DFT results

formula & symmetry & system & functional & remark & result \\
\hline
Sr2GaNbO6 & I4/m & Si on Ga's site & r2SCAN with HSE06 band edges & further charges may be stable & charge-state transition level (0/+) referenced to the VBM 4.21 eV; charge-state transition level (0/+) under the CBM 0.75 eV \\
TiRu/c-BN(110) & - & - & DFT-r2SCAN & - & interface energy 3.05 J m-2 \\
C14H4Te12 & P2_1, monoclinic & - & rVV10 & - & effective mass of electrons 1.43 m₀ \\
CoPtGeSi & Pmc21 & - & DFT-PBEsol & - & bulk resistivity at room temperature 29 μΩ cm \\
KInF4 (potassium tetrafluoroindate) & Pnma, orthorhombic & - & r2SCAN shifted to the HSE06 gap & - & lowest photon energy with direct absorption coefficient α_dir ≥ 1 μm⁻¹ 6.99 eV; calculated absorption threshold measured from the band-gap energy 0.24 eV; lowest photon energy with direct absorption coefficient α_dir ≥ 10 μm⁻¹ 7.78 eV; absorption coefficient at 589 nm from direct transitions 0.00 per μm; limiting efficiency of a 0.5-micrometre-thick solar cell based on the direct absorption spectrum 0.0 % \\
MgRhIn intermetallic & P4_2/mmc, tetragonal & - & DFT-r2SCAN & - & Vzz(Mg) 3.37 ×10²¹ V/m²; (Vxx − Vyy)/Vzz at the Mg site 0.63; Mg NQCC (absolute value) 16.2 MHz; Mg NQR frequency ν_NQR (highest line) 4.56 MHz; Vzz(Rh) -7.94 ×10²¹ V/m²; (Vxx − Vyy)/Vzz at the Rh site 0.00 \\
TlFe3F9 & Amm2 & - & r2SCAN+U shifted to the HSE06 gap & - & calculated absorption threshold measured from the band-gap energy 0.09 eV; lowest photon energy with direct absorption coefficient α_dir ≥ 10 μm⁻¹ 3.39 eV; absorption coefficient at 589 nm from direct transitions 0.19 per μm; limiting efficiency of a 0.5-micrometre-thick solar cell based on the direct absorption spectrum 6.3 % \\
Ta3Nb4Pd intermetallic & Pmmm, orthorhombic & - & DFT-r2SCAN & - & density of states at the Fermi level with spin-orbit coupling 0.90 per eV per atom \\
Co2PdPt6 intermetallic & C2/m, monoclinic & - & DFT-r2SCAN & - & Vzz(Co) -1.82 ×10²¹ V/m²; Co NQCC (absolute value) 18.5 MHz; Co NQR frequency ν_NQR (highest line) 3.89 MHz; Vzz(Pd) -3.11 ×10²¹ V/m²; (Vxx − Vyy)/Vzz at the Pd site 0.53 \\
Sn6SiO8 & F-43m & - & DFT-r2SCAN & - & crystallographic density Dx 5.19 g/cm3; decomposition energy (negative if stable) 54 meV/atom; cohesive energy (E_coh) 4.80 eV/atom \\
magnesium rhodium nickel carbide MgRhNi2C & P4/mmm, tetragonal & fixed MgCoNi2C cell & DFT-PBEsol & - & electronic density of states near the Fermi level (within about 0.2 eV) 0.429 states/eV per atom; largest atomic spin magnetic moment 0.000 Bohr magnetons; unscreened plasma energy averaged over polarisation directions 3.832 eV; unscreened plasma energy in the basal plane 3.442 eV; ħω_p,c 4.512 eV; direction-averaged ρλ 14.26 10⁻¹⁶ Ω m² \\
Zr8Cu & I4/mmm & (100) surface, 14.2 Å film & DFT-r2SCAN & - & E_surf 1.8 J m-2 \\